{"formula": "amorphous Sb28Si20Te30Se22", "xc": "r²SCAN+rVV10", "remark": "a learned potential made the glass", "vibrational entropy at 300 K [k_B per atom]": 5.08, "energy of zero-point motion [meV per atom]": 28.2}
{"formula": "melt-quenched amorphous Mo–Si–B–N (58 at.% Mo, 12 at.% Si, 6 at.% B and 24 at.% N)", "xc": "DFT (r2SCAN)", "remark": "a learned potential made the glass", "vibrational entropy at 300 K [k_B per atom]": 2.79, "energy of zero-point motion [meV per atom]": 56.5}
{"formula": "melt-quenched amorphous As–Te–Se (37 at.% As, 17 at.% Te and 46 at.% Se)", "xc": "r²SCAN+rVV10", "remark": "a learned potential made the glass", "vibrational entropy at 300 K [k_B per atom]": 5.26, "energy of zero-point motion [meV per atom]": 24.3}
{"formula": "amorphous Zr50Ti30Pb20 oxide", "xc": "r²SCAN+rVV10", "remark": "a learned potential made the glass", "vibrational entropy at 300 K [k_B per atom]": 2.50, "energy of zero-point motion [meV per atom]": 65.8}
{"formula": "a-Co–P (81 at.% Co and 19 at.% P)", "xc": "DFT (r2SCAN)", "remark": "a learned potential made the glass; some cells are partly ordered", "vibrational entropy at 300 K [k_B per atom]": 3.39, "energy of zero-point motion [meV per atom]": 40.3}
{"formula": "amorphous Ge12Sb11Te72Se5", "xc": "r²SCAN+rVV10", "remark": "a learned potential made the glass", "vibrational entropy at 300 K [k_B per atom]": 5.95, "energy of zero-point motion [meV per atom]": 18.1}
{"formula": "melt-quenched amorphous C:H (33 at.% H, ρ = 2.518 g/cm³)", "xc": "r²SCAN+rVV10", "remark": "a learned potential made the glass; the glass is under strong stress", "vibrational entropy at 300 K [k_B per atom]": 0.417, "energy of zero-point motion [meV per atom]": 226}
{"formula": "melt-quenched amorphous aluminum yttrium oxide (Al0.6Y0.4O1.5)", "xc": "r²SCAN+rVV10", "remark": "a learned potential made the glass", "vibrational entropy at 300 K [k_B per atom]": 2.01, "energy of zero-point motion [meV per atom]": 78.5}
{"formula": "melt-quenched amorphous Ga–Si–Se (10 at.% Ga, 28 at.% Si and 62 at.% Se)", "xc": "r²SCAN+rVV10", "remark": "a learned potential made the glass", "vibrational entropy at 300 K [k_B per atom]": 4.20, "energy of zero-point motion [meV per atom]": 37.6}
{"formula": "melt-quenched amorphous Si0.875N0.125:H (12 at.% H, ρ = 2.346 g/cm³)", "xc": "r²SCAN+rVV10", "remark": "a learned potential made the glass", "vibrational entropy at 300 K [k_B per atom]": 2.06, "energy of zero-point motion [meV per atom]": 86.0}
{"formula": "melt-quenched amorphous SiAlYON (19.8 at.% Si, 8.8 at.% Al, 8.1 at.% Y, 60.2 at.% O and 3.2 at.% N)", "xc": "r²SCAN+rVV10", "remark": "a learned potential made the glass", "vibrational entropy at 300 K [k_B per atom]": 1.85, "energy of zero-point motion [meV per atom]": 92.8}
{"formula": "amorphous Fe65B22P13", "xc": "DFT (r2SCAN)", "remark": "a learned potential made the glass", "vibrational entropy at 300 K [k_B per atom]": 2.81, "energy of zero-point motion [meV per atom]": 52.9}
{"formula": "melt-quenched amorphous silicon zirconium lanthanum oxide (Zr/(Si+Zr+La) = 0.36, La/(Si+Zr+La) = 0.26)", "xc": "r²SCAN+rVV10", "remark": "a learned potential made the glass", "vibrational entropy at 300 K [k_B per atom]": 2.24, "energy of zero-point motion [meV per atom]": 78.4}
{"formula": "amorphous As31Si13Se56", "xc": "r²SCAN+rVV10", "remark": "a learned potential made the glass", "vibrational entropy at 300 K [k_B per atom]": 4.64, "energy of zero-point motion [meV per atom]": 32.0}
{"formula": "amorphous Sb27Ge17Te50Se6", "xc": "r²SCAN+rVV10", "remark": "a learned potential made the glass", "vibrational entropy at 300 K [k_B per atom]": 5.81, "energy of zero-point motion [meV per atom]": 18.9}
{"formula": "melt-quenched amorphous silicon aluminum calcium oxide (Al/(Si+Al+Ca) = 0.31, Ca/(Si+Al+Ca) = 0.1)", "xc": "r²SCAN+rVV10", "remark": "a learned potential made the glass", "vibrational entropy at 300 K [k_B per atom]": 1.78, "energy of zero-point motion [meV per atom]": 97.3}